Simulation summary

hybrid DFT (HSE06) predicts that a nearest-neighbor N_O–Ca_Al pair in α-aluminum oxide (remark: Ca_Al–N_O(+5) may not be converged) has a pairing energy (positive if bound) for (Ca_Al–N_O)^{+5} formed from Ca_Al^{+2} + N_O^{+3} of 2.16 eV.
PBE0 predicts that a nearest-neighbor Zr_Hf–La_Hf pair in monoclinic hafnia (remark: the host may rearrange around La_Hf(+1)) has a pairing energy (positive if bound) for (La_Hf–Zr_Hf)^{+1} formed from La_Hf^{+1} + Zr_Hf^{0} of -0.02 eV.
hybrid DFT (HSE06) predicts that C on N's site next to Mg on Al's site in wurtzite AlN [P63mc] has a pairing energy (positive if bound) for Fermi energy at mid-gap of -0.69 eV, a pairing energy (positive if bound) for Fermi energy at the conduction band edge of -0.96 eV and a pairing energy (positive if bound) for neutral pair from neutral constituents of 1.03 eV.
PBE0 gives a nearest-neighbor N_O–N_O pair in magnesium oxide (remark: N_O–N_O(+4) may not be converged) a pairing energy (positive if bound) for (N_O–N_O)^{+4} formed from N_O^{+1} + N_O^{+3} of 3.78 eV.
PBE0 gives a nearest-neighbor Na_i–N_O pair in alpha-quartz silica [No. 154] a pairing energy (positive if bound) for (N_O–Na_i)^{+1} formed from N_O^{0} + Na_i^{+1} of 0.19 eV and a pairing energy (positive if bound) for (N_O–Na_i)^{0} formed from N_O^{-1} + Na_i^{+1} of 1.38 eV.
DFT (r2SCAN) gives a nearest-neighbor H_i–N_P pair in gallium phosphide a pairing energy (positive if bound) for (N_P–H_i)^{+1} formed from N_P^{0} + H_i^{+1} of 1.07 eV, a pairing energy (positive if bound) for (N_P–H_i)^{0} formed from N_P^{0} + H_i^{0} of 1.38 eV and a pairing energy (positive if bound) for (N_P–H_i)^{-1} formed from N_P^{0} + H_i^{-1} of 0.58 eV.
DFT (r2SCAN) predicts that a nearest-neighbor N_O–N_O pair in C-type yttria (remark: N_O–N_O(+4) may not be converged; the host may rearrange around N_O–N_O(+4)) has a pairing energy (positive if bound) for (N_O–N_O)^{+4} formed from N_O^{+2} + N_O^{+2} of 3.15 eV.
hybrid DFT (HSE06) gives F on C's site next to Si on C's site in 4H-SiC [P63mc] a pairing energy (positive if bound) for (F_C–Si_C)^{+3} formed from F_C^{+3} + Si_C^{0} of 0.24 eV, a pairing energy (positive if bound) for (F_C–Si_C)^{+1} formed from F_C^{+1} + Si_C^{0} of 1.42 eV, a pairing energy (positive if bound) for (F_C–Si_C)^{0} formed from F_C^{0} + Si_C^{0} of 1.51 eV and a pairing energy (positive if bound) for (F_C–Si_C)^{-1} formed from F_C^{-1} + Si_C^{0} of 1.51 eV.